With r2SCAN meta-GGA, we obtain for tantalum(V) nitride (Cmcm) a mean phonon frequency (Ta) of 165 cm-1 and a mean phonon frequency (N) of 543 cm-1.
Calculations on cubic YOF (F-43m) with r2SCAN meta-GGA yield a mean phonon frequency (Y) of 190 cm-1, a mean phonon frequency (O) of 392 cm-1 and a mean phonon frequency (F) of 332 cm-1.